Simulation summary

r²SCAN predicts that HfTi2Fe4As4 (No. 6) has a plasma frequency ωp of 1.11 eV, an rms band velocity at the Fermi level of 1.36 ×10⁵ m/s, a resistivity–mean free path product (ρλ) of 58.2 ×10⁻¹⁶ Ω m², a minimum plasma energy ħω_p of 0.89 eV, a max. plasma freq. of 1.30 eV and a resistivity–mean free path product along the best axis of 44.5 ×10⁻¹⁶ Ω m².
r²SCAN gives Ba3La2MoO9 (P-3m1) a ⟨q_Bader⟩(Ba) of 1.60 e, a ⟨q_Bader⟩(La) of 2.06 e, a ⟨q_Bader⟩(Mo) of 2.91 e and a ⟨q_Bader⟩(O) of -1.32 e.